Computed values

At the r2SCAN+rVV10 level, AuSiTe [C2/m] shows a 5d-projected local density of states at the Fermi level per eV per gold atom of 0.10, a 3p-projected local density of states at the Fermi level per eV per silicon atom of 0.28, a 5s-projected local density of states at the Fermi level per eV per tellurium atom of 0.015 and a 5p-projected local density of states at the Fermi level per eV per tellurium atom of 0.29. At the r2SCAN level, LaPtSn2 [Cmcm, orthorhombic] shows a 5d-projected local density of states at the Fermi level per eV per lanthanum atom of 0.55, a 4f-projected local density of states at the Fermi level per eV per lanthanum atom of 0.097, a 5d-projected local density of states at the Fermi level per eV per platinum atom of 0.18, a 5s-projected local density of states at the Fermi level per eV per tin atom of 0.038 and a 5p-projected local density of states at the Fermi level per eV per tin atom of 0.26. According to r2SCAN, TaRh2 [C2/m] has a 5d-projected local density of states at the Fermi level per eV per tantalum atom of 0.52 and a 4d-projected local density of states at the Fermi level per eV per rhodium atom of 0.57. According to r2SCAN, Ca2RhPdN [P4/mmm, tetragonal] has a 3d-projected local density of states at the Fermi level per eV per calcium atom of 0.22, a 4d-projected local density of states at the Fermi level per eV per rhodium atom of 0.68, a 4d-projected local density of states at the Fermi level per eV per palladium atom of 0.20 and a 2p-projected local density of states at the Fermi level per eV per nitrogen atom of 0.29.